Computed values

Boltzmann equation in r²SCAN, with W's mass set to 96 gives Al6WO12 (R-3) (temperature: 300, mass of: W, mass: 96.0) an average lattice thermal conductivity at room temperature (BTE, r2SCAN) with the atomic mass of one element changed of 7.43 W/mK, a maximum directional κ_L at room temperature from the r2SCAN phonon Boltzmann transport equation with one element's mass modified of 8.13 W/mK, a smallest principal component of the lattice thermal conductivity tensor at room temperature from the Boltzmann transport equation with r²SCAN and a modified mass for one element of 7.07 W/mK, a κ_lat anisotropy ratio (max/min) at room temperature from the r2SCAN phonon BTE with mass substitution on a single element of 1.15, a mean phonon thermal conductivity of the isotopically pure crystal at room temperature from the Boltzmann transport equation in r2SCAN, with the mass of one element altered of 7.43 W/mK and a r²SCAN BTE mode-averaged phonon linewidth normalized by frequency at room temperature with mass substitution on one element of 2.30 %.